Simulation summary

germanium (100) covered by strontium titanate (100) / r2SCAN+rVV10 with dielectric-dependent hybrid r2SCAN band edges (remark: this method missed its lab check) / valence band discontinuity ΔEv (positive if higher in SrTiO3) -3.31 eV / conduction band discontinuity ΔEc (positive if higher in SrTiO3) -0.21 eV
Ca4As2O (001) covered by hexagonal molybdenum disulfide (0001) / r2SCAN+rVV10 with HSE06 band edges / valence band discontinuity ΔEv (positive if higher in MoS2) -0.79 eV / conduction band discontinuity ΔEc (positive if higher in MoS2) -1.21 eV
barium carbonate (101) covered by potassium fluoride (100) / r2SCAN+rVV10 with HSE06 band edges / valence band discontinuity ΔEv (positive if higher in KF) -1.73 eV / conduction band discontinuity ΔEc (positive if higher in KF) 0.409 eV
Fm-3m SrTe(100) on R-3c GaBO3(10-11), fit 2 / r2SCAN+rVV10 with HSE06 band edges / valence band discontinuity ΔEv (positive if higher in SrTe) 3.67 eV / conduction band discontinuity ΔEc (positive if higher in SrTe) -0.445 eV
bismuth metasilicate (100) covered by beryllium selenide (110) / r2SCAN+rVV10 with HSE06 band edges / valence band discontinuity ΔEv (positive if higher in BeSe) 1.31 eV
P21/c PrCuS2(001) on F-43m BAs(110) / r2SCAN+rVV10 with HSE06 band edges (remark: 4f levels left out) / valence band discontinuity ΔEv (positive if higher in PrCuS2) -0.39 eV / conduction band discontinuity ΔEc (positive if higher in PrCuS2) -0.09 eV
barium peroxide (001) covered by indium phosphide (100) / r2SCAN+rVV10 with HSE06 band edges / valence band discontinuity ΔEv (positive if higher in InP) 1.87 eV / conduction band discontinuity ΔEc (positive if higher in InP) -0.600 eV
InGaSb2 (100) [zincblende (110)] covered by ScAlN2 (100) [wurtzite (11-20)] / r2SCAN+rVV10 with HSE06 band edges / valence band discontinuity ΔEv (positive if higher in ScAlN2) -2.44 eV / conduction band discontinuity ΔEc (positive if higher in ScAlN2) 1.66 eV
strontium titanate (100) covered by calcium cyanamide (01-12) / r2SCAN+rVV10 with HSE06 band edges / valence band discontinuity ΔEv (positive if higher in CaCN2) 0.78 eV / conduction band discontinuity ΔEc (positive if higher in CaCN2) 2.30 eV
P63/mmc LiO(0001) on P2/c InNbO4(010) / r2SCAN+rVV10 with HSE06 band edges / valence band discontinuity ΔEv (positive if higher in LiO) 2.30 eV / conduction band discontinuity ΔEc (positive if higher in LiO) 1.80 eV
R-3c Ga2O3(01-12) on C2/c Ta2O5(100) / r2SCAN+rVV10 with HSE06 band edges / valence band discontinuity ΔEv (positive if higher in Ga2O3) -0.38 eV / conduction band discontinuity ΔEc (positive if higher in Ga2O3) -0.43 eV
copper(I) bromide (110) covered by zinc silicon arsenide (110) / r2SCAN+rVV10 (remark: this method missed its lab check) / valence band discontinuity ΔEv (positive if higher in ZnSiAs2) -0.24 eV / conduction band discontinuity ΔEc (positive if higher in ZnSiAs2) 0.22 eV
zinc germanium arsenide (101) covered by zinc tin phosphide (101), lattice match 3 / r2SCAN+rVV10 (remark: not checked against measurements) / valence band discontinuity ΔEv (positive if higher in ZnSnP2) -0.37 eV / conduction band discontinuity ΔEc (positive if higher in ZnSnP2) 0.32 eV
I-43m Ca4Al6O13(100) on P42/mnm TiO2(100) / r2SCAN+rVV10 with HSE06 band edges / valence band discontinuity ΔEv (positive if higher in Ca4Al6O13) 0.687 eV / conduction band discontinuity ΔEc (positive if higher in Ca4Al6O13) 2.91 eV
barium zinc fluoride (110) covered by arsenic telluride (001) / r2SCAN+rVV10 with HSE06 band edges / valence band discontinuity ΔEv (positive if higher in As2Te3) 3.35 eV / conduction band discontinuity ΔEc (positive if higher in As2Te3) -3.15 eV
Pnma LaScO3(100) on Fm-3m Mg2Ge(110) / r2SCAN+rVV10 with HSE06 band edges / valence band discontinuity ΔEv (positive if higher in LaScO3) -4.35 eV / conduction band discontinuity ΔEc (positive if higher in LaScO3) 1.07 eV
Fd-3m Si(110) on Pmc21 InGaN2(100) [wurtzite (11-20)] / r2SCAN+rVV10 with HSE06 band edges / valence band discontinuity ΔEv (positive if higher in Si) 0.94 eV / conduction band discontinuity ΔEc (positive if higher in Si) 0.46 eV
barium hexafluorostannate (01-12) covered by lutetium oxide (110) / r2SCAN+rVV10 with HSE06 band edges / valence band discontinuity ΔEv (positive if higher in Lu2O3) 3.22 eV / conduction band discontinuity ΔEc (positive if higher in Lu2O3) 1.19 eV
Fd-3m Si(111) on P-6c2 BaTiSi3O9(0001) / r2SCAN+rVV10 with HSE06 band edges / valence band discontinuity ΔEv (positive if higher in Si) 3.10 eV / conduction band discontinuity ΔEc (positive if higher in Si) -0.85 eV
molybdenum diselenide (0001) covered by sodium azide (01-12) / r2SCAN+rVV10 with HSE06 band edges / valence band discontinuity ΔEv (positive if higher in NaN3) -0.688 eV / conduction band discontinuity ΔEc (positive if higher in NaN3) 3.15 eV
Fddd RuGa2(111) on R-3m NaHF2(01-12) / r2SCAN+rVV10 with HSE06 band edges / valence band discontinuity ΔEv (positive if higher in RuGa2) 6.30 eV / conduction band discontinuity ΔEc (positive if higher in RuGa2) -2.52 eV
Bi2Te2Se (0001) covered by bismuth telluride (0001) / r2SCAN+rVV10 with HSE06 band edges / valence band discontinuity ΔEv (positive if higher in Bi2Te3) 0.0711 eV / conduction band discontinuity ΔEc (positive if higher in Bi2Te3) 0.0363 eV
indium antimonide (111)A covered by hexagonal molybdenum ditelluride (0001) / r2SCAN+rVV10 with HSE06 band edges / valence band discontinuity ΔEv (positive if higher in MoTe2) -0.89 eV / conduction band discontinuity ΔEc (positive if higher in MoTe2) 0.23 eV
magnesium germanium arsenide (110) covered by magnesium silicon arsenide (110) / HSE06 (remark: not checked against measurements) / valence band discontinuity ΔEv (positive if higher in MgSiAs2) -0.21 eV / conduction band discontinuity ΔEc (positive if higher in MgSiAs2) 0.02 eV
rhombohedral indium monoselenide (0001) covered by BaCu2Se2 (100), lattice match 2 / r2SCAN+rVV10 with HSE06 band edges / valence band discontinuity ΔEv (positive if higher in BaCu2Se2) 0.423 eV / conduction band discontinuity ΔEc (positive if higher in BaCu2Se2) 0.988 eV
hexagonal gallium nitride (11-20) covered by phosphorus (010) / r2SCAN+rVV10 with HSE06 band edges / valence band discontinuity ΔEv (positive if higher in P) 2.07 eV / conduction band discontinuity ΔEc (positive if higher in P) -0.74 eV
cubic gallium nitride (110) covered by cubic cadmium selenide (110) / r2SCAN+rVV10 with HSE06 band edges / valence band discontinuity ΔEv (positive if higher in CdSe) 0.489 eV / conduction band discontinuity ΔEc (positive if higher in CdSe) -1.12 eV
tantalum pentoxide (111) covered by silver pertechnetate (112) / r2SCAN+rVV10 with HSE06 band edges / valence band discontinuity ΔEv (positive if higher in AgTcO4) -0.10 eV / conduction band discontinuity ΔEc (positive if higher in AgTcO4) -2.27 eV
CaMg2As2 (0001) covered by arsenic telluride (001) / r2SCAN+rVV10 with HSE06 band edges / valence band discontinuity ΔEv (positive if higher in As2Te3) -0.206 eV / conduction band discontinuity ΔEc (positive if higher in As2Te3) -1.38 eV
lanthanum oxysulfide (01-11) covered by AlInN2 (100) [wurtzite (11-20)] / r2SCAN+rVV10 with HSE06 band edges / valence band discontinuity ΔEv (positive if higher in AlInN2) 0.37 eV / conduction band discontinuity ΔEc (positive if higher in AlInN2) -1.20 eV
potassium niobate (010) covered by SrZrN2 (10-14) / r2SCAN+rVV10 with HSE06 band edges / valence band discontinuity ΔEv (positive if higher in SrZrN2) 3.20 eV / conduction band discontinuity ΔEc (positive if higher in SrZrN2) 1.06 eV
krypton difluoride (101) covered by monoclinic hafnium oxide (111) / r2SCAN+rVV10 with HSE06 band edges / valence band discontinuity ΔEv (positive if higher in HfO2) 0.766 eV / conduction band discontinuity ΔEc (positive if higher in HfO2) 1.79 eV